{"formula": "Ti3VAl2C2", "sg": "P3m1", "xc": "r²SCAN", "unscreened plasma energy of free electrons [eV]": 3.15, "least unscreened plasma energy over polarisations [eV]": 2.02, "lowest plasmon [eV]": 17.31, "sunlight absorbed by an opaque piece [%]": 49, "daylight through a 10 nm film [%]": 28, "width of hyperbolic range [eV]": 0.00}